First-principles data

Ca4RhAg2 in R-3m / DFT-r2SCAN / ρ × λ (worst axis): 23.9 ×10⁻¹⁶ Ω m²
rhombohedral SrCa2Rh3O8 in R3m, rhombohedral / DFT-r2SCAN / largest local spin moment inside an integration sphere: 0.18 μ_B
tetragonal LaPd4In2 in I4/mmm, tetragonal / DFT-r2SCAN / phonon energy at which the cumulative resistivity at 77 K reaches 50% of its total: 8.9 meV
monoclinic CaSb3O(PO4)3 in P2_1/m, monoclinic / DFT-r2SCAN / calculated energy band gap: 2.53 eV
rhombohedral La2OSeF2 in R-3m, rhombohedral / DFT-r2SCAN / vibrational free energy at 50 K: 39 meV/atom / vibrational free energy at 100 K: 36 meV/atom / vibrational free energy at 200 K: 20 meV/atom / vibrational free energy at 298 K: -6 meV/atom / vibrational free energy at 600 K: -127 meV/atom / vibrational free energy at 1000 K: -345 meV/atom
tetragonal Ba2NiIrSi2 in P-4m2, tetragonal / r²SCAN+rVV10 / Vzz(Ba): -11.1 ×10²¹ V/m² / Ba quadrupolar asymmetry parameter ηQ: 0.04 / absolute value of the nuclear quadrupole coupling constant of barium: 63.6 MHz / highest ν_NQR(Ba): 31.8 MHz / Vzz(Ni): -1.77 ×10²¹ V/m² / Ni quadrupolar asymmetry parameter ηQ: 0.00
Ca5(PO4)3F in P63/m, at 300 K / DFT-r2SCAN / upper cut-off frequency enclosing 50% of the integrated spectral thermal conductivity κ(ω): 72 cm^-1
silver(001)/scandium oxide (110) interface / r²SCAN+rVV10 (remark: this method failed a lab check: a work of adhesion's change between two substrates) / interface separation energy: 0.84 J m-2 / adhesion work (no more than twice the surface energy of the metal): 0.84 J m-2 / θc: 111 °